DFT results

Sr2Cd2In6O12Te [#42] was studied in r²SCAN, where its highest Gamma-point phonon wavenumber of the calculated cell equals 661.3 cm⁻¹.
Within r²SCAN, BaCaBi2O4I2 [Amm2] is found to have a highest Gamma-point phonon wavenumber of the calculated cell of 535.7 cm⁻¹ and a ΔE_mix vs. Cmcm CaBiO2I and Cmcm BaBiO2I of 12.37 meV/atom.